Simulation summary

compound & space group & case & functional & remark & result \\
\hline
HfPtGe & Pnma, no. 62 & mobile holes (h⁺) & HSE06 + spin-orbit coupling & - & largest ratio of power factor to scattering time at 300 K 9.1 ×10¹⁰ W/(m K² s); largest ratio of power factor to scattering time at 600 K 17 ×10¹⁰ W/(m K² s); largest ratio of power factor to scattering time at 900 K 20 ×10¹⁰ W/(m K² s) \\
ScInTe$_3$ & Cmc2$_1$, no. 36 & negative charge carriers (e⁻) & HSE06 + spin-orbit coupling & - & largest ratio of power factor to scattering time at 300 K 13 ×10¹⁰ W/(m K² s); largest ratio of power factor to scattering time at 600 K 27 ×10¹⁰ W/(m K² s); largest ratio of power factor to scattering time at 900 K 39 ×10¹⁰ W/(m K² s) \\
Ag$_2$GeS$_3$ & Cc, no. 9 & negative charge carriers (e⁻) & r2SCAN + spin-orbit coupling & The undoped crystal's own electrons and holes change the coefficient by 10 μV/K or more up to 10¹⁸ per cm³ at 900 K, and the second set's often at heavier doping and lower temperature too. Those values hang on the gap, and on giving electrons and holes the same relaxation time. r2SCAN usually makes a gap too narrow. HSE06 gives these bands a gap of 1.54 eV & largest ratio of power factor to scattering time at 300 K 1.6 ×10¹⁰ W/(m K² s); largest ratio of power factor to scattering time at 600 K 4.3 ×10¹⁰ W/(m K² s); largest ratio of power factor to scattering time at 900 K 7.7 ×10¹⁰ W/(m K² s) \\
CsCdAuS$_2$ & Cmme, no. 67 & negative charge carriers (e⁻) & r2SCAN + spin-orbit coupling & - & largest ratio of power factor to scattering time at 300 K 7.7 ×10¹⁰ W/(m K² s); largest ratio of power factor to scattering time at 600 K 22 ×10¹⁰ W/(m K² s); largest ratio of power factor to scattering time at 900 K 36 ×10¹⁰ W/(m K² s) \\
BaO$_2$ & C2/c, no. 15 & negative charge carriers (e⁻) & r2SCAN + spin-orbit coupling & - & largest ratio of power factor to scattering time at 300 K 9.7 ×10¹⁰ W/(m K² s); largest ratio of power factor to scattering time at 600 K 31 ×10¹⁰ W/(m K² s); largest ratio of power factor to scattering time at 900 K 53 ×10¹⁰ W/(m K² s) \\
K3ReO2(CN)4 & P-1 & electrons & r2SCAN + spin-orbit coupling & The electrons are so heavy that they may hop rather than move in bands, which the calculation assumes & largest ratio of power factor to scattering time at 300 K 2.6 ×10¹⁰ W/(m K² s); largest ratio of power factor to scattering time at 600 K 1.6 ×10¹⁰ W/(m K² s); largest ratio of power factor to scattering time at 900 K 1.2 ×10¹⁰ W/(m K² s) \\
BiIrS & P213 & electrons & HSE06 + spin-orbit coupling & - & maximum PF/τ at 300 K with a Seebeck coefficient of at least 100 μV/K in magnitude 22 ×10¹⁰ W/(m K² s) \\
BiI$_3$ & P-31m, no. 162 & negative charge carriers (e⁻) & r2SCAN + spin-orbit coupling & - & largest ratio of power factor to scattering time at 300 K 2.4 ×10¹⁰ W/(m K² s); largest ratio of power factor to scattering time at 600 K 6.5 ×10¹⁰ W/(m K² s); largest ratio of power factor to scattering time at 900 K 12 ×10¹⁰ W/(m K² s) \\
C$_6$H$_6$CuN$_5$ & Pmmn, no. 59 & mobile holes (h⁺) & HSE06 + spin-orbit coupling & - & largest ratio of power factor to scattering time at 300 K 14 ×10¹⁰ W/(m K² s); largest ratio of power factor to scattering time at 600 K 20 ×10¹⁰ W/(m K² s); largest ratio of power factor to scattering time at 900 K 20 ×10¹⁰ W/(m K² s) \\
Rb$_2$Be$_2$Si$_2$O$_7$ & Pnn2, no. 34 & mobile holes (h⁺) & HSE06 + spin-orbit coupling & - & largest ratio of power factor to scattering time at 300 K 7.4 ×10¹⁰ W/(m K² s); largest ratio of power factor to scattering time at 600 K 13 ×10¹⁰ W/(m K² s); largest ratio of power factor to scattering time at 900 K 15 ×10¹⁰ W/(m K² s) \\
LaBi & Fm-3m & holes & HSE06 + spin-orbit coupling & - & largest ratio of power factor to scattering time at 300 K 3.7 ×10¹⁰ W/(m K² s); largest ratio of power factor to scattering time at 600 K 9.5 ×10¹⁰ W/(m K² s); largest ratio of power factor to scattering time at 900 K 14 ×10¹⁰ W/(m K² s) \\
LaYO$_2$Te & I4mm, no. 107 & negative charge carriers (e⁻) & HSE06 + spin-orbit coupling & - & largest ratio of power factor to scattering time at 300 K 12 ×10¹⁰ W/(m K² s); largest ratio of power factor to scattering time at 600 K 24 ×10¹⁰ W/(m K² s); largest ratio of power factor to scattering time at 900 K 35 ×10¹⁰ W/(m K² s) \\
LaZnSn & P6$_3$/mmc, no. 194 & negative charge carriers (e⁻) & r2SCAN + spin-orbit coupling & The undoped crystal's own electrons and holes change the coefficient by 10 μV/K or more up to 10²¹ per cm³ at 300 K, up to 10²¹ at 600 K and up to 10²¹ at 900 K, and the second set's often at heavier doping and lower temperature too. Those values hang on the overlap, and on giving electrons and holes the same relaxation time. r2SCAN can close a real gap. HSE06 gives these bands no gap & largest ratio of power factor to scattering time at 600 K 9.1 ×10¹⁰ W/(m K² s); largest ratio of power factor to scattering time at 900 K 14 ×10¹⁰ W/(m K² s) \\
norsethite BaMg(CO$_3$)$_2$ & R-3m, no. 166 & mobile holes (h⁺) & r2SCAN + spin-orbit coupling & - & largest ratio of power factor to scattering time at 300 K 8.1 ×10¹⁰ W/(m K² s); largest ratio of power factor to scattering time at 600 K 20 ×10¹⁰ W/(m K² s); largest ratio of power factor to scattering time at 900 K 33 ×10¹⁰ W/(m K² s) \\
Cs$_2$B$_{12}$H$_{12}$ & Fm-3, no. 202 & mobile holes (h⁺) & r2SCAN + spin-orbit coupling & The holes are so heavy that they may hop rather than move in bands, which the calculation assumes & largest ratio of power factor to scattering time at 300 K 5.0 ×10¹⁰ W/(m K² s); largest ratio of power factor to scattering time at 600 K 8.4 ×10¹⁰ W/(m K² s); largest ratio of power factor to scattering time at 900 K 9.8 ×10¹⁰ W/(m K² s) \\
RbBe2(BO3)F2 & R-3c & electrons & HSE06 + spin-orbit coupling & - & maximum PF/τ at 600 K with a Seebeck coefficient of at least 100 μV/K in magnitude 9.5 ×10¹⁰ W/(m K² s) \\